Computed values

DFT (PBEsol) gives orthorhombic EuScZn4 (Pmmm) a unit cell volume of 110.1 Å³, a number of atoms in the cell of 6 and a volume per atom of 18.35 Å³.

PET-OMAD-S (machine-learned potential) gives HfMoN2 (P-6m2) a unit cell volume (4 atoms) of 42.11 Å³ and a volume per atom of 10.53 Å³.

r²SCAN+rVV10 gives monoclinic Ra2LaI2Br5 (P2_1/m) a unit cell volume of 726.6 Å³ and a number of atoms in the cell of 20.

MACE-MPA-0 (machine-learned potential) predicts that Ta3V2Pd (Cmmm) has a unit cell volume (Z = 2) of 192.5 Å³.

RPBE+D3 gives simple cubic Bi a unit cell volume of 34.47 Å³ and a number of atoms in the cell of 1.

SevenNet-0 (machine-learned potential) gives Ga2PSb (P4/mmm) a unit cell volume of 82.11 Å³ and a number of formula units Z of 1.

DFT (PBEsol) gives orthorhombic WSi3O8 (C222) a unit cell volume of 231.2 Å³ and a number of atoms in the cell of 24.

vdW-DF3-opt2 gives BiTeCl (P63mc) a unit cell volume of 196.4 Å³ and a number of formula units Z of 2.

r2SCAN meta-GGA gives orthorhombic NaAlF4 (Cmcm) a unit cell volume of 280.3 Å³ and a number of atoms in the cell of 24.

DFT (PBE) gives Na3As-type Li3P a unit cell volume of 118.4 Å³ and a number of formula units Z of 2.

optPBE-vdW gives tetragonal ScAu4As2 (P4_2/mnm) a unit cell volume of 280.1 Å³, a number of formula units Z of 2 and a volume per atom of 20.01 Å³.

r2SCAN meta-GGA predicts that Na2Sb2(C2O4)F6 (C2/c) has a unit cell volume (Z = 4) of 888.3 Å³.

PET-OMat-S (machine-learned potential) gives orthorhombic ZrMoGe (Pnma) a unit cell volume (Z = 4) of 211.5 Å³ and a volume per atom of 17.62 Å³.

MACE-MPA-0 (machine-learned potential) gives Mg4FeRh5 (P4/mmm) a unit cell volume (Z = 1) of 150.1 Å³.

r²SCAN+rVV10 gives rhombohedral Zn2Ni3In (R-3m) a unit cell volume (hexagonal axes, 18 atoms) of 250.5 Å³ and a volume per atom of 13.92 Å³.

DFT (PBEsol) gives cubic ScNi (Pm-3m) a unit cell volume of 30.43 Å³ and a number of atoms in the cell of 2.

r2SCAN meta-GGA gives monoclinic Ti2MoZr6N3 (C2/m) a unit cell volume (24 atoms) of 404.8 Å³ and a volume per atom of 16.87 Å³.

MACE-MPA-0+D3(BJ) (machine-learned potential) gives Cs2Zn3N2O (P6/mmm) a unit cell volume (8 atoms) of 226.8 Å³.

DFT (PBE) predicts that orthorhombic Ca3VN3 (Cmcm) has a unit cell volume of 450.4 Å³ and a number of atoms in the cell of 28.

r2SCAN meta-GGA gives orthorhombic CdZn3Te3Se (Pmm2) a unit cell volume of 228.2 Å³, a number of formula units Z of 1 and a volume per atom of 28.52 Å³.

DFT (PBEsol) predicts that tetragonal Y5NiTe4 (I4/m) has a unit cell volume (20 atoms) of 539.2 Å³.

DFT (PBEsol) predicts that LaRh3Ga2 (P6/mmm) has a unit cell volume of 102.8 Å³, a number of formula units Z of 1 and a volume per atom of 17.13 Å³.

MACE-MPA-0 (machine-learned potential) gives monoclinic Li2HgSiS3Se (Cm) a unit cell volume (Z = 2) of 351.8 Å³ and a volume per atom of 21.99 Å³.

r2SCAN meta-GGA gives cubic TaFeCoSi (F-43m) a unit cell volume of 197.9 Å³, a number of formula units Z of 4 and a volume per atom of 12.37 Å³.

DFT (PBEsol) predicts that orthorhombic Na3Sr(SO4)2F (Fmm2) has a unit cell volume (60 atoms) of 835.2 Å³ and a volume per atom of 13.92 Å³.

r2SCAN meta-GGA predicts that hexagonal SrMnAs (P6_3/mmc) has a unit cell volume of 150.4 Å³ and a number of atoms in the cell of 6.

MACE-MPA-0 (machine-learned potential) predicts that orthorhombic InAl2P3 (Pmm2) has a unit cell volume (12 atoms) of 270.5 Å³.

MACE-MPA-0 (machine-learned potential) gives monoclinic K2AcLaTe4 (P2/m) a unit cell volume (Z = 1) of 329.0 Å³.

r2SCAN meta-GGA gives stannite-type Cu2FeSnSe4 a unit cell volume (Z = 2) of 368.0 Å³.

r²SCAN+rVV10 predicts that trigonal Ga2TeSe (P-3m1) has a unit cell volume of 219.7 Å³, a number of formula units Z of 2 and a volume per atom of 27.46 Å³.

PBE+U gives TmGd2Ag3Ga8 (Immm) a unit cell volume (28 atoms) of 543.8 Å³.

DFT (PBEsol) gives InCl (P63/mmc) a unit cell volume of 152.2 Å³, a number of formula units Z of 2 and a volume per atom of 38.05 Å³.